First-principles data

derived from AMSET without the carriers' screening of phonons (r2SCAN's bands fitted to HSE06's, with spin-orbit coupling), and from the phonons' Boltzmann equation (r2SCAN) run on Cu2BeGeS4 [I-4, #82], temperature: 600, bands: hse06, carriers: holes, doping: 19 finished: peak p-type ZT at 600 K with the lattice thermal conductivity scaled from 300 K = 0.268
derived from AMSET without the carriers' screening of phonons (r2SCAN's bands fitted to HSE06's, with spin-orbit coupling), and from the phonons' Boltzmann equation (r2SCAN) run on SrAlSiN3 [Cc, #9], temperature: 600, bands: hse06, carriers: holes, doping: 19 finished: peak p-type ZT at 600 K with the lattice thermal conductivity scaled from 300 K = 0.0197
derived from AMSET without the carriers' screening of phonons (r2SCAN's bands fitted to HSE06's, with spin-orbit coupling), and from the phonons' Boltzmann equation (r2SCAN+rVV10) run on La2OSe2 [P21/c, #14] finished: peak p-type ZT at 600 K with the lattice thermal conductivity scaled from 300 K = 0.096
derived from AMSET without the carriers' screening of phonons (r2SCAN's bands fitted to HSE06's, with spin-orbit coupling), and from the phonons' Boltzmann equation (r2SCAN) run on HgCdS2 [Pna21] finished: peak p-type ZT at 600 K with the lattice thermal conductivity scaled from 300 K = 0.827